{"formula": "Y3CmV4O16", "sg": "#21", "xc": "r2SCAN", "unit cell volume (48 atoms) [Å³]": 649.9}
{"formula": "Cu2Ge2SSe3", "sg": "Cmmm", "xc": "PBEsol", "unit cell volume [Å³]": 285.8, "number of formula units Z": 2, "volume per atom [Å³]": 17.86}